Computed values

Q: What does r²SCAN+rVV10 give for Y5Te3 [P63/mcm]?
A: The K0 is 69 GPa.

Q: What does PET-OMat-S (machine-learned potential) give for CaPtBr6 [R-3]?
A: The K0 is 19 GPa.

Q: What does PBEsol give for Li2CaI4 [C2/m]?
A: The K0 is 12 GPa.

Task: estimate the PBEsol result for ScCoC2 [Amm2].
Answer: K0 197 GPa

Q: What does r²SCAN give for MnCo3P4 [Pm]?
A: The K0 is 193 GPa.

Task: estimate the HSE06 result for Ni2SnIn [P4/mmm].
Answer: K0 131 GPa

Q: What does r²SCAN give for Hf6CoCu [I4/mmm]?
A: The K0 is 120 GPa.

Q: What does r²SCAN give for ScPd4Sn [C2/m]?
A: The K0 is 141 GPa.

Task: estimate the MACE-MPA-0 (machine-learned potential) result for CuAg8 [I4/mmm].
Answer: K0 86 GPa

Q: What does r²SCAN give for LaTaNi2Si2 [P-6m2]?
A: The K0 is 141 GPa.

Q: What does r²SCAN give for Ba2SrY2Cu2PtO10 [C2/m]?
A: The K0 is 115 GPa.

Q: What does r²SCAN0 give for chalcopyrite AgGaSe2?
A: The K0 is 60 GPa.
As measured, it has a bulk modulus of 54.8 GPa (chalcopyrite).